First-principles data

| compound | symmetry | case | theory | remark | result | observed |
|---|---|---|---|---|---|---|
| NaPbB5O9 | P2_1/c, no. 14 | V(O), 4e site (0.43, 0.63, 0.73) | r2SCAN with HSE06 band edges | further charges may be stable | zero phonon line (electron capture at charge +1) 3.10 eV; relaxation energy (electron capture at charge +1) 2.88 eV; mean phonon energy (electron capture at charge +1) 23 meV; lower bound on the Huang Rhys factor (electron capture at charge +1) 123.2; classical barrier to nonradiative capture (electron capture at charge +1) 0.00 eV | - |
| K3PmTb2Te6 | C2/m, no. 12 | - | r2SCAN+rVV10 shifted to the HSE06 gap | 4f levels left out | calculated onset above band gap 0.91 eV; onset of direct absorption at 10 per μm 2.88 eV; direct absorption at 589 nm 0.00 per μm; efficiency of an ideal solar cell 0.5 μm thick by direct absorption 4.7 % | - |
| ordered Ga0.25Al0.75P | P-43m, no. 215 | V(Ga) | hybrid DFT (HSE06) | - | transition level above valence band (-2/-3) 1.71 eV; transition level below conduction band (-2/-3) 0.60 eV | - |
| Au6AlSn | C2/m, no. 12 | - | DFT (r2SCAN) | - | volume 18.6 Å³ per atom | - |
| Ti4As3 | I-43d | Si substituting for As, 1 in 12 | DFT-LDA | - | density of states within about 0.4 eV of the Fermi level 0.800 states/eV per atom | - |
| niobium nitride (100)/1L-ZrS2 junction | - | - | r2SCAN+rVV10 with HSE06 band edges | this method failed a lab check: a barrier's change between two contacts, against spectra | electron barrier 0.325 eV; hole barrier 1.661 eV | - |
| Pt5Sn | C2/m | - | DFT (PBEsol) | - | density of states within about 0.4 eV of the Fermi level 0.783 states/eV per atom; highest zone-centre vibration of the computed cell 189.3 cm⁻¹ | - |
| Sr3In2P4 | C2/c, no. 15 | - | r2SCAN+rVV10 | - | electron density of states mass 0.73 m_e; effective density of conduction states at 300 K 1.6e+19 per cm³; distance to the next conduction band 0.07 eV; hole mass 0.42 m_e; hole density of states mass 0.45 m_e; effective density of valence states at 300 K 7.5e+18 per cm³ | - |
| half-Heusler HfPdSn | F-43m | (110) surface, ending in HfPdSn over HfPdSn | DFT (r2SCAN) | - | outer atoms move out from slab middle (Hf) -0.12 Å; outer atoms move out from slab middle (Pd) -0.10 Å; outer atoms move out from slab middle (Sn) 0.20 Å | - |
| CrFe5Si2 | I4/mmm, no. 139 | - | DFT (PBEsol) | doubtful | lowest optical phonon at the zone centre (negative if imaginary) 200.0 cm⁻¹ | - |
| KZnSbBr2Cl4 | C2 | - | r2SCAN+rVV10 | - | calculated band gap 3.39 eV | - |
| Mg8IrGa2 | C2/m, no. 12 | - | DFT (r2SCAN) | - | interband ε2 (3 eV) 13; interband ε2 (5 eV) 3.2 | - |
| Cd3Hg2Zn3S8 | P3m1 | -3% biaxial strain in the (0001) plane | PET-MAD-S 1.6+D3(BJ) (machine-learned potential) | - | lowest optical phonon at the zone centre (negative if imaginary) 10.83 cm⁻¹ | - |
| non-crystalline Zr0.7La0.3O1.35N0.34 | - | - | r2SCAN+rVV10 | a learned potential made the glass; this method failed its lab check; its conductivities tend to be low | Allen-Feldman thermal conductivity (600 K) 0.982 W/(m K) | - |
| NiAu2Zn2 | C2/m | - | DFT (r2SCAN) | - | quadrupole coupling size (Zn) 5.45 MHz; highest NQR line (Zn) 1.58 MHz | - |
| Ti4TaB6 | Amm2, no. 38 | - | DFT (r2SCAN) | - | bulk modulus 242 GPa | - |
| Na2CaUO4 | P2/m, no. 10 | - | r2SCAN+U | - | energy above hull 29 meV/atom; density 5.63 g/cm³ | - |
| Zr2AgAl | I4/mmm | - | DFT (r2SCAN) | - | colour CIELAB (L*) 73; colour CIELAB (a*) -1; colour CIELAB (b*) 0.00; colour CIELAB (C*) 1 | - |
| Dy2Rh3Si5 | Ibam, no. 72 | - | DFT (r2SCAN) | - | density 7.92 g/cm³ | - |
| K2CoTiS4 | Fddd, no. 70 | - | r2SCAN+rVV10 | - | electron mass (along a) 0.73 m_e | - |
| cadmium(0001) deposited on calcium fluoride (110) | - | - | r2SCAN+rVV10 | - | spacing 2.91 Å | - |
| K2PtS15 | Cc, no. 9 | - | hybrid DFT (HSE06) | - | calculated least direct gap 2.72 eV; calculated band gap with spin-orbit coupling 2.66 eV; calculated least direct gap with spin-orbit coupling 2.72 eV | - |
| Fe2Rh4Ir3 | C2/m, no. 12 | - | DFT (r2SCAN) | - | plasma frequency 3.25 eV; rms Fermi velocity 2.60 ×10⁵ m/s; resistivity times mean free path 12.9 ×10⁻¹⁶ Ω m²; lowest plasma frequency 2.94 eV; highest plasma frequency 3.69 eV; resistivity times mean free path along best axis 9.89 ×10⁻¹⁶ Ω m² | - |
| junction between gallium arsenide and Al0.375Ga0.625As0.75P0.25 (substrate: GaAs(001)) | - | - | HSE06 + SOC | - | electron barrier from the first layer into the second 0.281 eV; hole barrier from the first layer into the second 0.293 eV; calculated first layer's gap 1.304 eV; calculated second layer's gap 1.878 eV | - |
| cerium(IV) orthosilicate | I4_1/amd, no. 141 | V(Ce) | r2SCAN with HSE06 band edges | - | unpaired electrons (charge +2) 0.00; unpaired electrons (charge 0) 2; unpaired electrons (charge -2) 0.00; unpaired electrons (charge -4) 0.00 | - |
| ullmannite-type IrSbSe | - | - | Meep, on r2SCAN with the gap of HSE06 | - | wire-grid extinction ratio at 365 nm 53.2 dB; wire-grid transmittance at 365 nm 55 % | - |
| Sc2HfAl9 | P4/mmm | - | DFT (r2SCAN) | - | reflectance (450 nm) 58 %; reflectance (550 nm) 58 %; reflectance (633 nm) 54 %; reflectance (650 nm) 53 % | - |
| arsenic | Cmce, no. 64 | - | r2SCAN+rVV10 | - | highest phonon frequency 270 cm-1; mean phonon frequency 163 cm-1; Debye temperature of the mean phonon frequency 312 K; widest phonon gap 64 cm-1; zero point energy 30.2 meV/atom; isochoric specific heat at 298 K 0.313 J/(g K) | As (phase not stated): Debye temperature 282 K (calorimetric, near 0 K, from T^3 law) |
| tetrafluoromethane phase II | - | at a pressure of 1 GPa | DFT-LDA | doubtful | hole mass (harmonic mean over directions) 6.008 m_e | - |
| SrAgIn3 | I4mm, no. 107 | - | DFT (r2SCAN) | - | states at the Fermi level 0.38 per eV per atom | - |
| KDyMgCl6 | P-31c, no. 163 | - | r2SCAN+rVV10 | - | distance to the next valence band 0.00 eV | - |
| B2AsSb | R3m, no. 160 | biaxially strained by +2.4% in the (0001) plane, cell otherwise fixed | sX-LDA | - | calculated smallest direct gap 1.320 eV | - |